* C18H14Br4 in P-1: r2SCAN+rVV10 cell volume per atom 11.5 A^3/atom
* tetragonal Ge4 V1 W1 in #123: GGA-PBEsol cell volume per atom 14.6 A^3/atom
* trigonal Hg1 Pb1 Se1 Te1 in #156: GGA-PBEsol cell volume per atom 35.7 A^3/atom
* monoclinic Br2 Cl6 Ga2 Mn1 in #12: r2SCAN+U+rVV10 E_hull 1 meV atom⁻¹, ρ 3.12 g/cm³
* tetragonal Li2 O9 S2 V1 in #108: r2SCAN+U (remark: without LO-TO splitting) highest-frequency Γ mode without LO–TO splitting 1312 cm^-1
* non-crystalline O55.56Na22.22Si22.22, Sb-for-Si substitution (SbSi): HSE (remark: this method missed its lab check; a learned potential made the glass; HSE06 spreads holes too much in silica) standard deviation over sites of the vertical charge transition level above the VBM, charge +1 to 0 0.24 eV, standard deviation over sites of the vertical charge transition level above the VBM, charge 0 to -1 0.53 eV, standard deviation over sites of the vertical charge transition level above the VBM, charge -1 to 0 0.25 eV
* MgZnNiTi3O9 in P3: r2SCAN+U shifted to the HSE06 gap long-wavelength refractive index 2.16, optical permittivity ε_opt 4.68, index of refraction at 589 nm 2.23, long-wavelength birefringence 0.139, double refraction for 589 nm light 0.155, Abbe value 25
* Sr4Bi2O in I4/mmm: MACE-MPA-0 (machine-learned potential) cell volume per atom 32.0 A^3/atom
* columbite-type MgV2O6 in Pbcn, Cl on O's site, site 8d at 0.1 0.4 0.05: r2SCAN with HSE06 band edges (remark: further charges may be stable) N_unpaired (q = +1) 0.00, N_unpaired (q = 0) 1
* monoclinic K2MnF5·H2O in #11: HSE maximum absolute site-projected moment within Mn spheres 3.28 Bohr magnetons
* tetragonal C1 Se2 in #136, started as P41212: r²SCAN (remark: doubtful: it includes the strain energy of another functional's geometry) E − E(P42/mnm) -7.93 meV atom⁻¹
* trigonal Pb2 S1 Sn1 Te2 in #156: r²SCAN electron effective mass 0.16 m0
* hexagonal Al3 Ba1 Zn2 in #191: r²SCAN E_f -0.23 eV atom⁻¹
* tetragonal Ir1 Pd2 Zn3 in #123: r²SCAN electronic density of states N(E_F) with SO coupling 0.23 per eV per atom
* tetragonal Ge2 La1 Ni1 Ru1 in #119: r²SCAN out-of-plane (c-axis) ρλ product 10.09 10⁻¹⁶ Ω m²
* rhombohedral Ca2 N1 in #166: r²SCAN magnetic moment 0.00 μB/atom